Compound	Space group	Method	Result
RbHClF	Pmn2_1, #31	r2SCAN	volume of the unit cell 187.6 Å³; number of atoms in the cell 8
Zn3CuAgLa	Amm2, #38	PBEsol	conventional cell volume 210.6 Å³; number of atoms in the cell 12
Pd3La4Te	P6_3/mmc, #194	r2SCAN+rVV10	cell volume 464.3 Å³; number of atoms in the cell 16; volume per atom 29.02 Å³
Gd2Au2GaBi	P-6m2	PBEsol	volume of the conventional unit cell (6 atoms) 136.7 Å³
ZnBr2	I-42d, #122	r2SCAN	cell volume (Z = 4) 362.8 Å³
InPrBa2Se5	Cmc2_1, #36	r2SCAN+rVV10	unit cell volume 1102 Å³; number of formula units Z 4
SnLaLi	F-43m, #216	r2SCAN	volume of the unit cell 323.6 Å³; number of atoms in the cell 12; volume per atom 26.97 Å³
SnPt6Zr	Fm-3m, #225	r2SCAN	cell volume 521.6 Å³; number of atoms in the cell 32